DFT results

Compound  Symmetry  Functional  Result
monoclinic Ni3Cu5 intermetallic  P2/m, monoclinic  EAM (force field)  cell volume V (8 atoms) 93.06 Å³
ZrAu2  I4/mmm  PET-OMat-S (machine-learned potential)  unit-cell volume (6 atoms) 114.3 Å³
tetragonal Na2SrSnS4 (sodium strontium tin sulfide)  I-42m, tetragonal  SevenNet-0+D3(BJ) (machine-learned potential)  unit cell volume (Z = 2) 357.2 Å³
rhombohedral Bi2S3 (bismuth sulfide)  R-3c, rhombohedral  GGA-PBEsol  volume of the unit cell (hexagonal axes) 815.4 Å³; number of atoms in the cell 30
tetragonal VRu intermetallic  P4/nmm, tetragonal  r²SCAN  volume of the unit cell (Z = 2) 53.70 Å³
triclinic Sr4ZrPb3O12 (strontium zirconium lead oxide)  P-1, triclinic  SevenNet-0 (machine-learned potential)  cell volume 301.8 Å³; number of atoms in the cell 20; volume per atom 15.09 Å³
trigonal CdHgSSe  P3m1, trigonal  LDA  conventional cell volume (12 atoms) 314.6 Å³; volume per atom 26.22 Å³
hexagonal YFeO3  P6_3/mmc, hexagonal  r²SCAN+U  volume of the unit cell 126.2 Å³; number of atoms in the cell 10